1. Ca2 Lu1 P3 Pt7 in I-4m2, no. 119: SG4 formation energy -1.05 eV per atom
2. Ag1 Ba3 Nb2 O9 in C2/m, no. 12: DFT (r2SCAN) formation energy -2.78 eV per atom